compound & space group & system & method & remark & result \\
\hline
Mg₄TaNb₃N₈ & R3̄m & - & DFT-r2SCAN & - & Bader partial charge averaged over Mg sites 1.73 e; Bader partial charge averaged over Ta sites 2.33 e; Bader partial charge averaged over Nb sites 2.09 e; Bader partial charge averaged over N sites -1.94 e \\
HfRhCuZn & F4̄3m & (110) slab, 8.7 Å thin film & r2SCAN+SOC & - & density of states N(E) averaged over approximately E_F ± 0.2 eV 0.472 states/eV per atom \\
BaAg2In5 & Immm & - & DFT-r2SCAN & - & Bader partial charge averaged over Ba sites 1.28 e; Bader partial charge averaged over Ag sites -0.59 e; Bader partial charge averaged over In sites -0.02 e \\
Sc₄GaS₃ & P6₃/mmc & - & DFT-r2SCAN & - & K_0 96 GPa \\
TiVMoAl & F-43m & - & DFT-r2SCAN & - & volume dependence of the magnetic moment, ∂ln m/∂ln V 3.74; B 156 GPa \\
CoNiAs & Pnma & - & DFT-r2SCAN & - & ε″ (interband, 3 eV) 13; ε″ (interband, 5 eV) 8.3 \\
inverse perovskite Sc₃InC & - & - & r2SCAN with spin–orbit coupling & The undoped crystal's own electrons and holes change the coefficient by 10 μV/K or more up to 10²⁰ per cm³ at 300 K, up to 10²⁰ at 600 K and up to 10²¹ at 900 K, and the second set's often at heavier doping and lower temperature too. Those values, of which some even have their sign reversed, hang on the overlap, and on giving electrons and holes the same relaxation time. r2SCAN can close a real gap. HSE06 gives these bands no gap & intrinsic carrier concentration at 300 K 9.1e+19 cm⁻³; intrinsic carrier concentration at 600 K 1.6e+20 cm⁻³; intrinsic carrier concentration at 900 K 2.7e+20 cm⁻³ \\
NiPdZn₂ & Fm3̄m & - & DFT-r2SCAN & - & ω_p 6.58 eV; Fermi-surface rms average of v_F 6.35 ×10⁵ m/s; figure of merit ρ_0λ 8.06 ×10⁻¹⁶ Ω m² \\
La₂Cu₂Ga & Immm & - & DFT-r2SCAN & - & ε″ (interband, 3 eV) 7.2; ε″ (interband, 5 eV) 7.0 \\
CaLa & P3̄m1 & - & DFT-HSE06 & - & calculated band gap E_g 0.0 eV \\
AgInW2O8 & P2/c & - & DFT-r2SCAN & - & averaged LO-phonon energy E_LO 62 meV \\
Ta₃Al & Pm3̄n & - & DFT-r2SCAN & - & density of states N(E) averaged over approximately E_F ± 0.4 eV 1.128 states/eV per atom \\
LaY3Cr4O12 & Pm & - & r2SCAN+U & - & elastic stiffness constant C46 -1.9 GPa \\
Y₂Mg₃UN₆ & C2/m & - & DFT-r2SCAN & - & average electron effective mass 5.90 m_e \\
PtV₃O₉ & C2/c & - & DFT-r2SCAN & - & density of states at the Fermi energy including spin-orbit interaction 0.17 per eV per atom; spin-orbit-corrected cohesive energy E_coh 5.50 eV/atom \\
ordered Hf₀.₂₅Zr₀.₇₅Pb₂ & Cm & - & DFT-r2SCAN & - & K_0 78 GPa \\
Na₅CoO₂S & P4/mmm & (100) slab, top layer Na₃CoO₂, then Na₂S, from the bulk band edges & DFT-r2SCAN & - & E_vac − E_VBM 3.1 eV \\
perovskite calcium titanate & Pnma & Li(Ca) & r2SCAN with HSE06 band edges & further charges may be stable; By its imaginary polar vibration the perfect crystal would distort at 0 K, and these numbers are for the undistorted form & unpaired-electron count n_unp at a net charge of +2 1; unpaired-electron count n_unp at a net charge of -1 0.00 \\
HfTi₃Si₂C₆ & P3m1 & (0001) biaxial strain, ε = -0.75% & r2SCAN-L & - & volume 13 Å³/atom \\
RuCoNiAl₃ & P4mm & - & HSE12 & - & calculated band gap E_g 0.0 eV \\
CoAlF₆ & R3̄ & - & DFT-PBEsol & - & calculated band gap E_g 0.0 eV \\
Na3LiU3Se8 & R-3m & - & r2SCAN+rVV10 & - & calculated E_g (direct) 0.63 eV; calculated band-gap energy (incl. SOC) 0.44 eV \\
TaMo₂TcS₈ & Cmcm & - & HSE06+D3 & - & calculated band gap E_g 1.0 eV \\
MgScHfS₄ & Imma & - & DFT-r2SCAN & - & volume-normalized absorption cross section of a small nanosphere in water (400–700 nm) 1.5 μm²/μm³; volume-normalized absorption cross section of a small nanosphere in water (700–1350 nm) 16 μm²/μm³ \\
C₂₈H₂₈Cu₂I₂N₆S₂ & P1̄ & (001) slab, top layer 2 H (out of CH₂), then half a plane of H, N, C, C, C, S (out of HS) and CH, from the bulk band edges & r2SCAN+rVV10 & - & surface electron affinity (EA) 2.9 eV \\
YMgPd₄Sn₂ & R3̄m & - & DFT-r2SCAN & - & elastic stiffness constant C11 189 GPa; elastic stiffness constant C12 95.0 GPa; elastic stiffness constant C13 89.8 GPa; elastic stiffness constant C33 126 GPa; elastic stiffness constant C44 33.5 GPa; elastic stiffness constant C14 -15.6 GPa \\
SnAs₅SbTe₃ glass & - & - & r2SCAN+rVV10 & a learned potential made the glass; this method failed its lab check; its conductivities tend to be low & Allen–Feldman thermal conductivity κ_AF at T = 100 K 0.144 W/mK; Allen–Feldman thermal conductivity κ_AF at T = 150 K 0.150 W/mK; Allen–Feldman thermal conductivity κ_AF at T = 200 K 0.153 W/mK; Allen–Feldman thermal conductivity κ_AF at T = 250 K 0.154 W/mK; Allen–Feldman thermal conductivity κ_AF at T = 400 K 0.155 W/mK; Allen–Feldman thermal conductivity κ_AF at T = 500 K 0.156 W/mK \\
Ag₅PdF₈ & I4̄ & - & r2SCAN with spin–orbit coupling & - & orbital moment of Pd for c-axis magnetisation 0.005 μB; m_orb(Pd) for M ∥ a 0.055 μB \\
SrMg₂CrN₄ & Pmn2₁ & - & DFT-r2SCAN & - & Bader partial charge averaged over Sr sites 1.50 e; Bader partial charge averaged over Mg sites 1.70 e; Bader partial charge averaged over Cr sites 1.84 e; Bader partial charge averaged over N sites -1.68 e \\
magnesium chloride diammoniate & C2/m & O(Cl), chemical potential limit: equilibrium with host decomposition phases & r2SCAN+rVV10 with HSE06 band edges & The perfect crystal gains by a distortion that a defect or a carrier set off in another calculation, so it is probably unstable at 0 K, and these numbers are for the undistorted form & formation energy (E_F = E_g/2) 2.82 eV \\
Ce₃CoGe₃ & Imm2 & - & DFT-r2SCAN & - & calculated band gap E_g 0.0 eV \\
Na2CuO2 & Immm & - & r2SCAN+U & - & largest spin magnetic moment in an atom-centered sphere 0.63 μB \\